Calculated properties

crystal; symmetry; theory; result
Ag3Cd2GeO6; C2/m, #12; r2SCAN; "energy above hull 41 meV/atom; cohesive energy 3.58 eV/atom; states at Fermi level 0.46 per eV per atom; unenhanced Sommerfeld coefficient 13.0 mJ/(mol K²); density 7.08 g/cm³"
YPd6Sn; P4/mmm, #123; r2SCAN; "energy above hull 4 meV/atom; cohesive energy 4.69 eV/atom; states at Fermi level 0.21 per eV per atom; unenhanced Sommerfeld coefficient 4.00 mJ/(mol K²); density 10.58 g/cm³; formation energy with spin-orbit coupling -0.682 eV/atom"
NaAg2NiF6; P21/c; r2SCAN+U; "energy above hull 30 meV/atom; states at Fermi level 0.18 per eV per atom; unenhanced Sommerfeld coefficient 4.2 mJ/(mol K²); density 5.36 g/cm³"
LaYCo2; Pmc2_1, #26; r2SCAN; "energy above hull 96 meV/atom; cohesive energy 4.39 eV/atom; states at Fermi level 0.45 per eV per atom; unenhanced Sommerfeld coefficient 4.20 mJ/(mol K²); density 6.22 g/cm³"
Mg5In; Amm2, #38; r2SCAN; "energy above hull 25 meV/atom; cohesive energy 1.87 eV/atom; states at Fermi level 0.36 per eV per atom; unenhanced Sommerfeld coefficient 5.10 mJ/(mol K²); density 2.90 g/cm³"
NiSeS; P3m1, #156; r2SCAN+rVV10; "energy above hull 63 meV/atom; cohesive energy 3.90 eV/atom; states at Fermi level 0.42 per eV per atom; unenhanced Sommerfeld coefficient 2.97 mJ/(mol K²); density 5.63 g/cm³"
Zr5NbC6; C2/m, #12; r2SCAN; "energy above hull 0.0 meV/atom; cohesive energy 7.67 eV/atom; states at Fermi level 0.18 per eV per atom; unenhanced Sommerfeld coefficient 5.2 mJ/(mol K²); density 6.76 g/cm³"
Ti2Bi; I4/mmm, #139; r2SCAN; "energy above hull 61 meV/atom; cohesive energy 4.07 eV/atom; states at Fermi level 0.60 per eV per atom; unenhanced Sommerfeld coefficient 4.23 mJ/(mol K²); density 8.71 g/cm³; formation energy with spin-orbit coupling -0.152 eV/atom"
Ca3Pd4Si4; Immm, #71; r2SCAN; "energy above hull 18 meV/atom; cohesive energy 4.57 eV/atom; states at Fermi level 0.40 per eV per atom; unenhanced Sommerfeld coefficient 10.3 mJ/(mol K²); density 5.15 g/cm³"
Rh2Se3; Pbcn, #60; r2SCAN; "energy above hull 0.0 meV/atom; cohesive energy 4.20 eV/atom; states at Fermi level 0.06 per eV per atom; unenhanced Sommerfeld coefficient 0.75 mJ/(mol K²); density 8.02 g/cm³"
NiPd2Se4; C2/m, #12; r2SCAN; "energy above hull 69 meV/atom; cohesive energy 3.58 eV/atom; states at Fermi level 0.49 per eV per atom; unenhanced Sommerfeld coefficient 8.05 mJ/(mol K²); density 7.58 g/cm³"
Mg2Rh3In3; Immm, #71; r2SCAN; "energy above hull 98 meV/atom; cohesive energy 3.80 eV/atom; states at Fermi level 0.32 per eV per atom; unenhanced Sommerfeld coefficient 6.08 mJ/(mol K²); density 8.55 g/cm³"
CaAg3Sn3; R-3, #148; r2SCAN; "energy above hull 102 meV/atom; cohesive energy 3.07 eV/atom; states at Fermi level 0.22 per eV per atom; unenhanced Sommerfeld coefficient 3.57 mJ/(mol K²); density 7.23 g/cm³; formation energy with spin-orbit coupling -0.139 eV/atom"
La4Pd3Ga; Pmm2, #25; r2SCAN; "energy above hull 26 meV/atom; cohesive energy 4.64 eV/atom; states at Fermi level 0.73 per eV per atom; unenhanced Sommerfeld coefficient 13.68 mJ/(mol K²); density 7.46 g/cm³"
MgIrIn4; I4/mcm, #140; r2SCAN; "energy above hull 0.0 meV/atom; cohesive energy 3.33 eV/atom; states at Fermi level 0.40 per eV per atom; unenhanced Sommerfeld coefficient 5.64 mJ/(mol K²); density 8.63 g/cm³; formation energy with spin-orbit coupling -0.251 eV/atom"
Ba4AgN; P2_1/c, #14; r2SCAN; "energy above hull 44 meV/atom; cohesive energy 2.98 eV/atom; states at Fermi level 0.54 per eV per atom; unenhanced Sommerfeld coefficient 7.68 mJ/(mol K²); density 4.27 g/cm³"